{"compound": "Ag4AsSe5", "space_group": "I4", "method": "DFT-r2SCAN", "λ_dip (reflectance) [nm]": 650, "R at the reflectance dip [%]": 32}
{"compound": "GaAuSc₄C₂", "space_group": "P-6m2", "method": "DFT-r2SCAN", "Bader partial charge averaged over Sc sites [e]": 1.67, "Bader partial charge averaged over Au sites [e]": -1.03, "Bader partial charge averaged over Ga sites [e]": -1.22, "Bader partial charge averaged over C sites [e]": -2.20}